Calculated properties

1. SrCaCo₄C₄ (I422): DFT (r2SCAN) unit cell volume (20 atoms) 301.8 Å³
2. Ta3V2C5 (I4/mmm): DFT-PBEsol unit cell volume 204.2 Å³, number of formula units Z 2, volume per atom 10.21 Å³
3. Sn₆STe₅ (P3̄m1): r²SCAN+rVV10+SOC unit cell volume 363.0 Å³, number of formula units Z 1
4. Ti7C (R3m): DFT-PBEsol unit cell volume (hexagonal axes) 368.9 Å³, number of atoms in the cell 24
5. zinc hexafluorotitanate (R3̄): DFT-PBEsol (remark: doubtful: two programs disagree under PBEsol) unit cell volume (hexagonal axes, 24 atoms) 330.1 Å³
6. CoNi₂Zn (P4mm): hybrid DFT (HSE06) (remark: doubtful) unit cell volume (Z = 1) 48.71 Å³
7. Sn₂ZrTiO₆ (R3m): SevenNet-l3i5 (machine-learned potential) unit cell volume (hexagonal axes) 424.5 Å³, number of atoms in the cell 30, volume per atom 14.15 Å³
8. Ba₃LaCuAs₄ (P2₁/m): DFT (r2SCAN) unit cell volume (Z = 2) 570.6 Å³
9. ReMoO₆ (P4/mmm): DFT-PBEsol unit cell volume 107.8 Å³, number of atoms in the cell 8
10. HfRuSi (Ima2): DFT (r2SCAN) unit cell volume 557.3 Å³, number of atoms in the cell 36
11. Sc2Bi2Sb2S9 (Cm): r²SCAN+D3(BJ) unit cell volume (Z = 2) 719.4 Å³, volume per atom 23.98 Å³
12. Ga₂NP (Cm): r²SCAN+rVV10 unit cell volume (Z = 4) 245.3 Å³